Calculated properties

BeCr2O4 (space group Pnma) | DFT-HSE06 | unit cell volume (28 atoms) 251.4 Å³ | volume per atom 8.980 Å³
Th3Ru (space group Pnma) | DFT-r2SCAN | unit cell volume (Z = 4) 453.6 Å³ | volume per atom 28.35 Å³
ReNi4 (space group I4/m) | DFT-PBEsol | unit cell volume (Z = 2) 110.7 Å³ | volume per atom 11.07 Å³
ZnMgLi2As2 (space group P-4m2, No. 115) | DFT-r2SCAN | volume of the conventional unit cell 109.9 Å³ | number of formula units Z 1